Calculated properties

KEr(SO4)2 (potassium erbium double sulfate) (space group P2_1/c) by DFT (r2SCAN) => K-site V_zz -2.55 ×10²¹ V/m², asymmetry parameter of the electric field gradient at K 0.48, abs(C_Q) for K 3.72 MHz, highest nuclear quadrupole resonance frequency of potassium 1.93 MHz
C12H20F2GeN2O2 (space group C2/c) by r2SCAN+rVV10 => N-site V_zz -7.55 ×10²¹ V/m², asymmetry parameter of the electric field gradient at N 0.07, abs(C_Q) for N 3.73 MHz, highest nuclear quadrupole resonance frequency of nitrogen 2.87 MHz, Ge-site V_zz -26.3 ×10²¹ V/m², asymmetry parameter of the electric field gradient at Ge 0.10
Nd3Si2O8Cl (space group Pnma) by DFT (r2SCAN) => Si-site V_zz 2.46 ×10²¹ V/m², asymmetry parameter of the electric field gradient at Si 0.89, Cl-site V_zz -4.98 ×10²¹ V/m², asymmetry parameter of the electric field gradient at Cl 0.80, abs(C_Q) for Cl 9.83 MHz, highest nuclear quadrupole resonance frequency of chlorine 5.41 MHz
Ge2Te3 (space group R-3m) by r2SCAN+rVV10 => Ge-site V_zz 1.30 ×10²¹ V/m², asymmetry parameter of the electric field gradient at Ge 0.00, abs(C_Q) for Ge 6.15 MHz, highest nuclear quadrupole resonance frequency of germanium 1.03 MHz
UBeCsS4 (space group P2_1/m) by r2SCAN+rVV10 => Cs-site V_zz 6.94 ×10²¹ V/m², asymmetry parameter of the electric field gradient at Cs 0.85, abs(C_Q) for Cs 0.575 MHz, highest nuclear quadrupole resonance frequency of cesium 0.114 MHz, Be-site V_zz -0.086 ×10²¹ V/m², asymmetry parameter of the electric field gradient at Be 0.41
CoYCa (space group C2/m) by DFT (r2SCAN) => Ca-site V_zz -2.89 ×10²¹ V/m², asymmetry parameter of the electric field gradient at Ca 0.80, abs(C_Q) for Ca 2.85 MHz, highest nuclear quadrupole resonance frequency of calcium 0.569 MHz, Y-site V_zz 3.30 ×10²¹ V/m², asymmetry parameter of the electric field gradient at Y 0.09
Hf2ZrPd4As4 (space group Pm) by DFT (r2SCAN) => Zr-site V_zz -3.08 ×10²¹ V/m², asymmetry parameter of the electric field gradient at Zr 0.26, abs(C_Q) for Zr 13.1 MHz, highest nuclear quadrupole resonance frequency of zirconium 3.88 MHz
CuIr4La2Si3 (space group P-4m2) by DFT (r2SCAN) => La-site V_zz -4.20 ×10²¹ V/m², asymmetry parameter of the electric field gradient at La 0.80, abs(C_Q) for La 20.9 MHz, highest nuclear quadrupole resonance frequency of lanthanum 4.17 MHz, Cu-site V_zz -1.06 ×10²¹ V/m², asymmetry parameter of the electric field gradient at Cu 0.00
Na2MnRuO6 (space group P21/c) by r2SCAN+U => Na-site V_zz 0.67 ×10²¹ V/m², asymmetry parameter of the electric field gradient at Na 0.98, abs(C_Q) for Na 1.67 MHz, highest nuclear quadrupole resonance frequency of sodium 0.961 MHz, Mn-site V_zz -0.15 ×10²¹ V/m², asymmetry parameter of the electric field gradient at Mn 0.72
AlZn4Ag4 (space group I4/mmm) by DFT (r2SCAN) => Ag-site V_zz 2.16 ×10²¹ V/m², asymmetry parameter of the electric field gradient at Ag 0.66, Zn-site V_zz -0.88 ×10²¹ V/m², asymmetry parameter of the electric field gradient at Zn 0.80, abs(C_Q) for Zn 2.58 MHz, highest nuclear quadrupole resonance frequency of zinc 0.706 MHz
BaLiSF (space group P4/nmm) by DFT (r2SCAN) => F-site V_zz 1.05 ×10²¹ V/m², asymmetry parameter of the electric field gradient at F 0.00
BiAu6AgBa2 (space group C2/m) by DFT (r2SCAN) => Ba-site V_zz -1.30 ×10²¹ V/m², abs(C_Q) for Ba 7.44 MHz, highest nuclear quadrupole resonance frequency of barium 3.73 MHz, Ag-site V_zz -13.5 ×10²¹ V/m², asymmetry parameter of the electric field gradient at Ag 0.26
(H5O2)(BF4) (space group P21/c) by r2SCAN+rVV10 => B-site V_zz -0.23 ×10²¹ V/m², asymmetry parameter of the electric field gradient at B 0.72, abs(C_Q) for B 0.222 MHz, highest nuclear quadrupole resonance frequency of boron 0.120 MHz
CuMgP (space group Pnma) by DFT (r2SCAN) => Mg-site V_zz -0.51 ×10²¹ V/m², asymmetry parameter of the electric field gradient at Mg 0.50, abs(C_Q) for Mg 2.44 MHz, highest nuclear quadrupole resonance frequency of magnesium 0.702 MHz, Cu-site V_zz 0.63 ×10²¹ V/m², asymmetry parameter of the electric field gradient at Cu 0.25
Bi5Ca8Sb (space group I-4) by r2SCAN+rVV10 => Sb-site V_zz 5.00 ×10²¹ V/m², asymmetry parameter of the electric field gradient at Sb 0.00, abs(C_Q) for Sb 65.7 MHz, highest nuclear quadrupole resonance frequency of antimony 19.7 MHz
Bi2AuSe (space group R-3m) by r2SCAN+rVV10 => Bi-site V_zz 8.73 ×10²¹ V/m², asymmetry parameter of the electric field gradient at Bi 0.00, abs(C_Q) for Bi 89.1 MHz, highest nuclear quadrupole resonance frequency of bismuth 14.9 MHz, Se-site V_zz 7.73 ×10²¹ V/m², asymmetry parameter of the electric field gradient at Se 0.00
Ni2ZnAsO6 (space group P1) by r2SCAN+U => Zn-site V_zz 4.40 ×10²¹ V/m², asymmetry parameter of the electric field gradient at Zn 0.17, abs(C_Q) for Zn 13.0 MHz, highest nuclear quadrupole resonance frequency of zinc 3.87 MHz, As-site V_zz 3.52 ×10²¹ V/m², asymmetry parameter of the electric field gradient at As 0.40
Ca8N4S (space group F-43m) by DFT (r2SCAN) => N-site V_zz -0.92 ×10²¹ V/m², asymmetry parameter of the electric field gradient at N 0.00, abs(C_Q) for N 0.455 MHz, highest nuclear quadrupole resonance frequency of nitrogen 0.341 MHz, S-site V_zz 0.00 ×10²¹ V/m²
Ti7Zn (space group I4/mmm) by DFT (r2SCAN) => Zn-site V_zz 1.93 ×10²¹ V/m², asymmetry parameter of the electric field gradient at Zn 0.16, abs(C_Q) for Zn 5.70 MHz, highest nuclear quadrupole resonance frequency of zinc 1.70 MHz
C9H4BrN3S2 (space group P2_1/c) by r2SCAN+rVV10 => Br-site V_zz 76.4 ×10²¹ V/m², asymmetry parameter of the electric field gradient at Br 0.13, abs(C_Q) for Br 570 MHz, highest nuclear quadrupole resonance frequency of bromine 286 MHz
NaTlZnCl4 (space group P21/m) by r2SCAN+rVV10 => Zn-site V_zz 1.20 ×10²¹ V/m², asymmetry parameter of the electric field gradient at Zn 0.74, abs(C_Q) for Zn 3.55 MHz, highest nuclear quadrupole resonance frequency of zinc 0.980 MHz
La2In3Ge2 (space group C2/m) by DFT (r2SCAN) => La-site V_zz 3.02 ×10²¹ V/m², asymmetry parameter of the electric field gradient at La 0.17, abs(C_Q) for La 15.0 MHz, highest nuclear quadrupole resonance frequency of lanthanum 3.21 MHz, Ge-site V_zz 6.65 ×10²¹ V/m², asymmetry parameter of the electric field gradient at Ge 0.70
MoMnSr2N4 (space group Pmmn) by DFT (r2SCAN) => Sr-site V_zz 9.13 ×10²¹ V/m², asymmetry parameter of the electric field gradient at Sr 0.72, abs(C_Q) for Sr 67.4 MHz, highest nuclear quadrupole resonance frequency of strontium 10.7 MHz, Mn-site V_zz -3.37 ×10²¹ V/m², asymmetry parameter of the electric field gradient at Mn 0.46
Ni3LaAs2 (space group C2/m) by DFT (r2SCAN) => La-site V_zz -4.07 ×10²¹ V/m², asymmetry parameter of the electric field gradient at La 0.19, abs(C_Q) for La 20.3 MHz, highest nuclear quadrupole resonance frequency of lanthanum 4.33 MHz